PET-MAD, harmonic, at constant volume, on a structure that the potential relaxed and DFT didn't run on GaLuO (P4/nmm, no. 129) finished: harmonic vibrational heat capacity at T = 298 K using a machine-learning force field (MLFF) = 65.7 J/(mol K)
r2SCAN run on AgZn6Ga8 (R-3) finished: ΔE_hull = 98 meV per atom, crystal binding energy relative to isolated atoms = 2.21 eV atom⁻¹, density of states at the Fermi level = 0.33 per eV per atom, Sommerfeld constant without mass enhancement = 11.7 mJ/(mol K²), ρ_calc = 6.90 g cm⁻³
r2SCAN run on Ba8Sr3 (C2/m) finished: ΔE_hull = 0.0 meV per atom, crystal binding energy relative to isolated atoms = 2.00 eV atom⁻¹, density of states at the Fermi level = 0.59 per eV per atom, Sommerfeld constant without mass enhancement = 15.4 mJ/(mol K²), ρ_calc = 3.19 g cm⁻³
PBEsol+DMFT run on W₃VS₄Te₄ (Pm, no. 6) finished: Sommerfeld coefficient = 12.78 mJ/(mol K²)
PBEsol+DMFT run on IrRuSc₂ (Cmmm, no. 65) finished: Sommerfeld coefficient = 4.356 mJ/(mol K²)
r2SCAN run on Mg₂Sr₃ (P4/mmm, no. 123) finished: ΔE_hull = 34 meV per atom, crystal binding energy relative to isolated atoms = 1.79 eV atom⁻¹, density of states at the Fermi level = 0.96 per eV per atom, Sommerfeld constant without mass enhancement = 11.30 mJ/(mol K²), ρ_calc = 2.53 g cm⁻³
PBEsol+DMFT run on Al₂RuCa (P4/mmm, no. 123) finished: Sommerfeld coefficient = 3.636 mJ/(mol K²)
r2SCAN run on Nb6MnGa2 (P-62m) finished: ΔE_hull = 68 meV per atom, crystal binding energy relative to isolated atoms = 5.47 eV atom⁻¹, density of states at the Fermi level = 0.73 per eV per atom, Sommerfeld constant without mass enhancement = 15.57 mJ/(mol K²), ρ_calc = 8.28 g cm⁻³
r2SCAN+rVV10 run on Ta₂Se (P4/nmm, no. 129) finished: constant-volume heat capacity (Cv, 50 K) = 23.7 J/(mol K), constant-volume heat capacity (Cv, 100 K) = 52.2 J/(mol K), constant-volume heat capacity (Cv, 200 K) = 67.8 J/(mol K), constant-volume heat capacity (Cv, 298 K) = 71.7 J/(mol K), constant-volume heat capacity (Cv, 600 K) = 74.1 J/(mol K), constant-volume heat capacity (Cv, 1000 K) = 74.4 J/(mol K)
PBEsol+DMFT run on Al₆Co₅Pt (Cmmm, no. 65), at p = 2 GPa finished: Sommerfeld coefficient = 37.73 mJ/(mol K²)
PBEsol+DMFT run on Fe₃Cr (P6₃/mmc, no. 194) finished: Sommerfeld coefficient = 18.692 mJ/(mol K²)
r2SCAN run on In₃IrCa₃Ge₂ (P6̄2m, no. 189) finished: ΔE_hull = 34 meV per atom, crystal binding energy relative to isolated atoms = 3.78 eV atom⁻¹, density of states at the Fermi level = 0.66 per eV per atom, Sommerfeld constant without mass enhancement = 13.95 mJ/(mol K²), ρ_calc = 6.51 g cm⁻³, ΔHf (incl. SOC) = -0.633 eV atom⁻¹
r2SCAN run on PtCu3 (I4/mmm) finished: wavenumber of the lowest-lying optical phonon at the Brillouin zone centre (negative if imaginary) = 92.77 1/cm, mean linear thermal expansivity at 300 K = 12.21 10⁻⁶/K, Grüneisen γ(300 K) = 2.195, Cp at 300 K = 97.80 J/(mol K), entropy at 298.15 K = 137.12 J/(mol K)
r2SCAN run on AgRu₃Sc₄ (P4/mmm, no. 123) finished: ΔE_hull = 10 meV per atom, crystal binding energy relative to isolated atoms = 5.28 eV atom⁻¹, density of states at the Fermi level = 0.47 per eV per atom, Sommerfeld constant without mass enhancement = 8.88 mJ/(mol K²), ρ_calc = 7.22 g cm⁻³
PET-MAD, harmonic, at constant volume, on a structure that the potential relaxed and DFT didn't run on Ga₄BaC₅ (P2₁/m, no. 11) finished: harmonic vibrational heat capacity at T = 298 K using a machine-learning force field (MLFF) = 165 J/(mol K)
harmonic phonons (r2SCAN, with PBEsol+U's Born charges) run on Al₃CuO₆ (R3̄, no. 148) finished: high-to-low edge ratio of the lowest-lying vibrational band gap at the r2SCAN level (1 if no gap opens) = 1.01, zero-point vibrational energy (ZPVE) from the r2SCAN meta-GGA = 86.5 meV per atom, phonon entropy at 298 K calculated with r2SCAN = 117 J/(mol K), harmonic vibrational heat capacity at 298 K calculated with r2SCAN = 166 J/(mol K)